Computed values

compound & symmetry & functional & conventional cell volume (32 atoms) [Å³] \\
\hline
NaLi$_3$B$_2$F$_{10}$ & C2/m, #12 & HISS & 349.7 \\